Crystal	Space group	Method	Remark	net magnetic moment μ [Bohr magnetons per atom]
NiAs-type TiSe	-	DFT (r2SCAN)	-	0.0
LaCeSi4	No. 191	DFT (PBE)	-	0.0
Pd3S4Cl2	No. 12	rev-vdW-DF2	-	0.0
cubic RbSrCl3	-	rev-vdW-DF2	-	0.0
LiNi2NbO6	No. 146	DFT (r2SCAN)	-	0.0
ErMg3	No. 225	DFT (r2SCAN)	4f moments left out	0.0
BeHF3	No. 62	DFT (PBE)	-	0.0
Cs2SbF7	No. 225	DFT (r2SCAN)	-	0.0
NaFe3O6	No. 146	DFT (r2SCAN)	-	0.3
LaIrP	P213	DFT (r2SCAN)	-	0.0
CsLu3O5	No. 12	r²SCANh	-	0.0
KLiZnO2	No. 119	r²SCAN+rVV10	-	0.0
CsK4Cl5	No. 12	r²SCAN+rVV10	-	0.0
InCr3S6	No. 146	DFT (r2SCAN)	-	0.9
KMgAlH6	No. 139	DFT (PBEsol)	-	0.0
Si2H6Cl	No. 1	r²SCAN+D4	-	0.0